Calculated properties

At the r2SCAN level, Y5P4Sb (space group R-3m) (-3% biaxial strain in the (10-10) plane) shows an ε⊥ (normal to the (10-10) plane) of 2.155 %.